{"formula": "LaMoBO6", "sg": "P21", "xc": "r2SCAN", "average partial charge on lanthanum by Bader partitioning [e]": 2.31, "average partial charge on molybdenum by Bader partitioning [e]": 2.77, "average partial charge on boron by Bader partitioning [e]": 2.43, "average partial charge on oxygen by Bader partitioning [e]": -1.25}